Simulation summary

1. AlCa2Ba (space group Cmcm): DFT-r2SCAN volume 40 Å³/atom